MgZrN2 [I41/amd]; HSE06; net spin moment: 0.0 Bohr magnetons per atom
Cs$_3$BS$_3$ [P2$_1$/c, #14]; r²SCAN+rVV10; elastic modulus c$_{46}$: 2.4 GPa
MnRhZn$_2$ intermetallic [I4/mmm, #139]; r²SCAN; volume-normalized absorption cross section of a small nanosphere in water (400–700 nm): 14 μm²/μm³; volume-normalized absorption cross section of a small nanosphere in water (700–1350 nm): 8.3 μm²/μm³
Fm-3m Au(111) on P63/mmc AuSn(0001), fit 2; r²SCAN+rVV10; shortest nearest-neighbor distance across the interface: 2.67 Å
TaMnNi$_2$ intermetallic [P4/mmm, #123]; MS1 (remark: doubtful: it includes the strain energy of another functional's geometry); formation energy per atom: -0.2 eV/atom
lithium bismuth telluride (Li$_3$BiTe$_4$) [Cmmm, #65]; PBEsol; N(E) within ~0.2 eV of E$_F$: 0.188 states/eV per atom
amorphous La2O3, interstitial Ca, mean over sites; r²SCAN (remark: the same calculation in HSE06 failed its lab check; a learned potential made the glass); charge-state transition level (+/2+) referenced to the VBM: 3.23 eV; charge-state transition level (0/+) referenced to the VBM: 3.51 eV; charge-state transition level (0/2+) referenced to the VBM: 3.37 eV
HoPtAl intermetallic [Pnma, #62]; r²SCAN; reflectance at 450 nm: 50 %; reflectance at 550 nm: 50 %; reflectance at 633 nm: 56 %; reflectance at 650 nm: 57 %
Al$_4$N$_3$P [Pm, #6], -1.5% (001) biaxial strain; PET-OMAD-S (machine-learned potential); strain-induced change in total energy: 4.270 meV/atom; average in-plane stress (tensile positive): -3.658 GPa
AgTeF$_5$ [Pnma, #62]; HSE06; computed band gap of the monolayer: 5.41 eV
yttrium tantalum nitride (YTaN$_2$) [Pnma, #62], (011) facet; r²SCAN; E$_{surf}$: 1.9 J m-2
ordered Hf$_{0.5}$Zr$_{0.5}$Au$_3$ [Pmm2, #25]; r²SCAN; Hf 5d contribution to N(E$_F$) in states per eV per Hf atom: 0.97; Zr 4d contribution to N(E$_F$) in states per eV per Zr atom: 1.16; Au 5d contribution to N(E$_F$) in states per eV per Au atom: 0.088